DFT results

compound	symmetry	functional	result
orthorhombic CsPbBr3	Pnma	PBEsol+D3	unit cell volume 724.4 Å³; number of formula units Z 4
tetragonal CdZnCa8Ba2	I4/mmm	SOGGA	unit cell volume 909.4 Å³; number of formula units Z 2
monoclinic Ti2ScLiN4	C2/m	HSE	unit cell volume 941.8 Å³; number of formula units Z 12
La(CO3)F	P-62m	PBE0	unit cell volume (18 atoms) 224.1 Å³
tetragonal ZnY7	P4/mmm	r²SCAN	unit cell volume (8 atoms) 246.2 Å³
tetragonal ZnZrMg	P4/nmm	GGA-PBEsol	unit cell volume 114.5 Å³; number of formula units Z 2
trigonal Ag3Li2Lu	P-3m1	PET-OMAD-S (machine-learned potential)	unit cell volume 107.1 Å³; number of atoms in the cell 6; volume per atom 17.86 Å³
Hg3Zn2TeSe4	Imm2	r²SCAN+rVV10	unit cell volume (20 atoms) 541.2 Å³
FeCo4Ga5	P4/mmm	r²SCAN	unit cell volume 119.0 Å³; number of formula units Z 1
tetragonal SnCuCaO4	I4mm	GGA-PBEsol	unit cell volume 163.2 Å³; number of formula units Z 2
hexagonal Ga3Cu2La	P6/mmm	HSEsol	unit cell volume 102.1 Å³; number of atoms in the cell 6; volume per atom 17.02 Å³
trigonal Nb2Pb4O9	P-3m1	GGA-PBE	unit cell volume 246.2 Å³; number of atoms in the cell 15
tetragonal AlIrO4	I41md	MACE-MPA-0 (machine-learned potential)	unit cell volume 242.3 Å³; number of atoms in the cell 24; volume per atom 10.10 Å³
CaSn3(P2O7)2	P21/c	r²SCAN	unit cell volume 624.4 Å³; number of atoms in the cell 44
trigonal AlInN2	P3m1	SevenNet-l3i5+D3(BJ) (machine-learned potential)	unit cell volume 52.04 Å³; number of formula units Z 1
monoclinic AlGaAs2	Cm	SevenNet-0+D3(BJ) (machine-learned potential)	unit cell volume 365.2 Å³; number of formula units Z 4